Computed values

InSe (R3m); PET-MAD-S 1.6+D3(BJ) (machine-learned potential); unit cell volume (hexagonal axes, Z = 6) 350.8 Å³
PdCu3 (Pmm2); PBEsol; cell volume V (Z = 1) 49.13 Å³
Cu2ZnIn2Se5 (Cm); r2SCAN; volume of the unit cell 484.3 Å³; number of formula units Z 2
orthorhombic GeNi (No. 62); PBEsol; cell volume V 104.9 Å³; number of formula units Z 4
chalcopyrite As$_{2}$GeZn; LDA; unit cell volume (Z = 4) 354.0 Å³
trigonal O$_{6}$Te$_{2}$Zr (No. 164); rev-vdW-DF2; volume of the unit cell 153.3 Å³; number of formula units Z 1
hexagonal Br$_{3}$HSi (No. 173); vdW-DF-cx (remark: doubtful: it relaxed to a cell whose proportions differ from the given one's by over 8%); volume of the conventional unit cell 297.7 Å³; number of atoms in the cell 10; volume per atom 29.77 Å³
orthorhombic Br$_{2}$CuFTa (No. 47); PET-OMat-S (machine-learned potential); unit cell volume 115.9 Å³; number of atoms in the cell 5
monoclinic MgPb$_{4}$Se$_{5}$ (No. 12); r2SCAN; unit-cell volume 555.2 Å³; number of atoms in the cell 20
hexagonal C$_{5}$HfW$_{4}$ (No. 187); PBE; volume of the unit cell (Z = 1) 108.2 Å³; volume per atom 10.82 Å³
trigonal C$_{6}$GeSi$_{5}$ (No. 156); r2SCAN; volume of the unit cell (12 atoms) 127.1 Å³; volume per atom 10.59 Å³
hexagonal CdGeLu (No. 186); MACE-MPA-0 (machine-learned potential) (remark: doubtful: it relaxed to a cell whose proportions differ from the given one's by over 8%); cell volume V 130.6 Å³; number of formula units Z 2
fluorite-type CoSi$_{2}$; PBE; cell volume V (Z = 4) 153.8 Å³
chalcopyrite AlCuS$_{2}$; revM06; volume of the unit cell 300.8 Å³; number of atoms in the cell 16
tetragonal Ir$_{3}$NiSn$_{4}$Sr$_{2}$ (No. 115); r2SCAN; unit cell volume (Z = 1) 221.3 Å³
rock-salt InAs (Fm-3m); PET-OMAD-S (machine-learned potential); unit-cell volume 180.9 Å³; number of formula units Z 4
tetragonal ordered Hf$_{0.75}$Zr$_{0.25}$O$_{2}$ (No. 121); MS0; cell volume 266.2 Å³; number of atoms in the cell 24; volume per atom 11.09 Å³
hexagonal B$_{2}$Co$_{3}$Sc (No. 191); r2SCAN; unit-cell volume (6 atoms) 60.54 Å³
tetragonal As$_{2}$Li$_{2}$MgZn (No. 115); HSE12s; conventional cell volume (6 atoms) 111.1 Å³
LaAu7Zn5 (Imm2); r2SCAN; volume of the unit cell 454.2 Å³; number of formula units Z 2; volume per atom 17.47 Å³
hexagonal CuGeS$_{7}$Sm$_{3}$ (No. 173); r2SCAN; cell volume V 510.2 Å³; number of formula units Z 2
cubic Ag$_{3}$O$_{12}$Ti$_{4}$Y (No. 204); r2SCAN; cell volume 438.0 Å³; number of atoms in the cell 40; volume per atom 10.95 Å³
hexagonal GaNb$_{2}$Ni$_{3}$ (No. 194); r2SCAN; unit cell volume 160.0 Å³; number of formula units Z 2
orthorhombic CoIrRhV (No. 47); r2SCAN; volume of the unit cell (4 atoms) 51.44 Å³; volume per atom 12.86 Å³
rhombohedral C$_{4}$MoNb$_{3}$ (No. 166); HSE03; unit-cell volume (hexagonal axes, Z = 3) 259.5 Å³
Ag6Ni6MnO14 (R-3); PBE+U; unit-cell volume (hexagonal axes) 910.4 Å³; number of formula units Z 3
hexagonal Cu$_{5}$W (No. 182); WC; volume of the conventional unit cell (Z = 2) 147.7 Å³; volume per atom 12.31 Å³
HfZr4AlN6 (Pm); MACE-MPA-0 (machine-learned potential); volume of the conventional unit cell 139.6 Å³; number of atoms in the cell 12; volume per atom 11.64 Å³
trigonal AgCdI$_{6}$Sc (No. 149); r2SCAN+rVV10; unit-cell volume 318.2 Å³; number of formula units Z 1
cubic CrGe$_{4}$ (No. 229); GAM; unit cell volume 192.7 Å³; number of formula units Z 2
orthorhombic CaF$_{4}$Mg (No. 65); PBE; unit cell volume 165.8 Å³; number of formula units Z 2
triclinic Ag$_{5}$AlAu$_{4}$ (No. 2); r2SCAN; unit cell volume (10 atoms) 171.1 Å³; volume per atom 17.11 Å³